Simulation summary

With r2SCAN, we obtain for the crystalline WAlC₂/a-Al₂O₃ interface, interfacial oxygen 2 nm⁻² (remark: a learned potential made the glass; this method failed its lab check) an EWF of 3.846 eV.
With r2SCAN, we obtain for tetragonal Mn₂Ni₉Al (space group P4/mmm) a d(log moment)/d(log volume) of 0.82 and a bulk modulus under hydrostatic loading of 189 GPa.
Calculations on hexagonal MnV₄S₈ (space group P6₃/mmc) with HSE06 yield a calculated Eg of 0.9 eV.
Calculations on tetragonal Y₂Pt₄AgGa₃ (space group P4̄m2) with r2SCAN yield a hyperbolic bandwidth of 0.00 eV and an average interband dielectric loss factor ε″ over the 800–2500 nm band of 41.
Calculations on MgGa3 (space group Pmm2) with r2SCAN yield a formation enthalpy of 0.0 eV/atom.
Calculations on Sr2CuRhO6 (space group I4/m) with r2SCAN yield a plasma frequency of 1.99 eV, a square root of the mean-square Fermi velocity of 3.06 ×10⁵ m/s, a λ × ρ0 of 43.6 ×10⁻¹⁶ Ω m², a minimum plasma energy ħω_p of 1.70 eV, a largest principal value of ωp of 2.47 eV and a best-axis ρλ of 33.6 ×10⁻¹⁶ Ω m².
Calculations on tetragonal FrRbK₂OI₂ (space group I4mm) with HSE06 yield a conduction-band effective mass of 0.34 m_e.
With r2SCAN, we obtain for monoclinic Pd₄Au₅Bi (space group C2/m) a volume-specific absorption cross-section σ_abs/V of a small sphere in H₂O (400–700 nm) of 19 μm²/μm³ and a volume-specific absorption cross-section σ_abs/V of a small sphere in H₂O (700–1350 nm) of 4.2 μm²/μm³.
Calculations on ScCuAg (space group P4/nmm) with r2SCAN yield a reflectance trough wavelength of 690 nm and a reflectance at the dip minimum of 46 %.
Calculations on neutral V(Si) in trigonal AlSiCN (space group P3m1) (Si-rich limit) with r2SCAN yield an E_f of 8.5 eV.
Calculations on triclinic C₂₂H₂₈Br₂N₄O₂PdS₂ (space group P1̄) with r²SCAN + SOC yield a SOC-induced valence-band spin splitting of 0.00 meV, a VB spin-splitting coefficient α of 0.00 eV Å, a spin splitting of the conduction band of 0.00 meV and a conduction-band spin-splitting coefficient α of 0.00 eV Å.
With r2SCAN, we obtain for orthorhombic Mg₅Ag₆In (space group Immm) a density of electronic states g(E) within roughly 0.4 eV on either side of the Fermi level of 0.252 states/eV per atom, a Hill shear modulus of 27.33 GPa, an E_VRH of 72.96 GPa, a Poisson's ratio from the Hill-averaged bulk and shear moduli of 0.335, a longitudinal wave velocity of the polycrystalline aggregate of 4.050 km s⁻¹ and a S-wave velocity of the polycrystalline material of 2.019 km s⁻¹.